Simulation summary

| crystal | space group | method | result |
|---|---|---|---|
| WV | Pm-3m | DFT (LDA) | unit cell volume (Z = 1) 27.65 Å³ |
| Ga8Mn4La | I4/mmm | DFT (PBEsol) | unit cell volume 400.1 Å³; number of atoms in the cell 26 |
| ZnSc3C | Cmcm | hybrid DFT (HSE06) | cell volume (20 atoms) 366.1 Å³ |
| Ge2Si2C | Imm2 | DFT (r2SCAN) | unit cell volume 339.4 Å³; number of atoms in the cell 20; volume per atom 16.97 Å³ |
| Fe2ClF5 | Imm2 | r2SCAN+rVV10 | unit cell volume 221.0 Å³; number of atoms in the cell 16; volume per atom 13.81 Å³ |
| SrCa2O3 | Immm | rigid-ion Morse (force field) | cell volume V (12 atoms) 190.4 Å³ |
| MgPd5Sn | P4/mmm | LAK | volume of the unit cell (7 atoms) 127.4 Å³ |
| Mg2PoTe | I-42d | r2SCAN+rVV10 | unit cell volume (16 atoms) 557.3 Å³; volume per atom 34.83 Å³ |
| SnAu4Sb | P4mm | OFR2 | unit-cell volume 122.1 Å³; number of formula units Z 1 |
| InBi3Te6 | C2/m | r2SCAN+rVV10 | volume of the conventional unit cell 1442 Å³; number of formula units Z 4 |
| PdKRbH2 | I4mm | DFT (r2SCAN) | cell volume V 222.5 Å³; number of formula units Z 2 |
| Mn3Fe2Co | Cmm2 | DFT (PBEsol) | volume of the unit cell (Z = 2) 128.0 Å³; volume per atom 10.67 Å³ |
| Cd3ZnSe2Te2 | R3m | hybrid DFT (HSE06) | conventional cell volume (hexagonal axes) 732.6 Å³; number of atoms in the cell 24 |
| Y2CaO4 | Cmcm | DFT (r2SCAN) | cell volume V (28 atoms) 394.8 Å³ |
| ZnCu2SiSe2Te2 | C2 | r2SCAN+rVV10 | unit cell volume (Z = 2) 374.6 Å³ |
| CuAu-ordered GaAlAs2 | P-4m2 | AM05 | volume of the conventional unit cell 91.59 Å³; number of formula units Z 1 |